We ran GGA-PBE on VTaLi2N4 in C2/m, No. 12 and found that its cell volume V (Z = 2) is 156.1 Å³.
We ran revPBE+D3 on Cu3MgO6H6Cl2 in P-3m1, No. 164 and found that its unit cell volume is 191.9 Å³ and its number of formula units Z is 1.
When ScCrO3 in Pnma is calculated with r2SCAN+U, the unit-cell volume (20 atoms) is 199.4 Å³.
When Ga2NAs in R3m, No. 160 is calculated with GGA-PBE, the cell volume (hexagonal axes, Z = 3) is 209.1 Å³ and the volume per atom is 17.43 Å³.
When GaAlAsP in P3m1 is calculated with GGA-PBEsol, the unit cell volume is 86.00 Å³ and the number of atoms in the cell is 4.
When TiHfRu2N2 in P4mm is calculated with DFT-LDA, the volume of the unit cell is 72.00 Å³ and the number of formula units Z is 1.
When MnNb2Ta5 in Pbam, No. 55 is calculated with r2SCAN meta-GGA, the conventional cell volume is 279.8 Å³, the number of atoms in the cell is 16 and the volume per atom is 17.49 Å³.
We ran r2SCAN meta-GGA on Hf4BN in Cmmm, No. 65 and found that its volume of the conventional unit cell is 198.4 Å³ and its number of formula units Z is 2.
We ran r2SCAN+rVV10 on Ag2Zn3SiAs4 in P-1 and found that its unit cell volume (80 atoms) is 1639 Å³.
We ran GGA-PBEsol on HfTa2WO8 in P-1 and found that its cell volume (Z = 1) is 141.0 Å³ and its volume per atom is 11.75 Å³.
When Ga2InScN4 in I-4, No. 82 is calculated with mBEEF, the conventional cell volume is 210.5 Å³ and the number of formula units Z is 2.
We ran r2SCAN+rVV10 on PbTe2 in I4/mcm, No. 140 and found that its unit cell volume is 396.4 Å³ and its number of atoms in the cell is 12.
When Sn3Cs4I12 in R-3m, No. 166 is calculated with r2SCAN+rVV10, the unit cell volume (hexagonal axes) is 2539 Å³ and the number of atoms in the cell is 57.
When BeZnSe2 in I-42d, No. 122 is calculated with r2SCAN+rVV10, the unit cell volume (16 atoms) is 312.8 Å³.
When LiBeSb in P63mc is calculated with PET-OMat-S+D3(BJ) (machine-learned potential), the unit cell volume (Z = 2) is 96.46 Å³.
When TiHfAsP in P-3m1, No. 164 is calculated with PET-MAD-S 1.6 (machine-learned potential), the unit-cell volume is 139.8 Å³ and the number of formula units Z is 2.
We ran r2SCAN+D4 on Bi2Te in P-3m1, No. 164 and found that its volume of the unit cell (9 atoms) is 318.9 Å³.
We ran r2SCAN+rVV10 on B3ON2F in Cc, No. 9 and found that its volume of the unit cell (28 atoms) is 275.5 Å³.
We ran HSE06 hybrid DFT on Cs2H2SSe in Pm, No. 6 and found that its volume of the unit cell is 201.8 Å³ and its number of formula units Z is 1.
We ran r2SCAN+rVV10 on BiCa2I in C2/c, No. 15 and found that its volume of the unit cell is 1106 Å³, its number of atoms in the cell is 32 and its volume per atom is 34.56 Å³.
When TaVPd2 in P4mm is calculated with optPBE-vdW, the conventional cell volume (Z = 1) is 62.79 Å³.
When WZn3N4 in I-42m, No. 121 is calculated with GGA-PBEsol, the unit cell volume (Z = 2) is 192.0 Å³ and the volume per atom is 12.00 Å³.
When PbZnSeTe in Cc is calculated with r2SCAN meta-GGA (remark: doubtful: this method may have relaxed the cell to another structure than the given one), the unit-cell volume is 483.3 Å³ and the number of atoms in the cell is 16.
We ran OFR2 on ZrAl6 in Fm-3m and found that its unit-cell volume (28 atoms) is 515.4 Å³.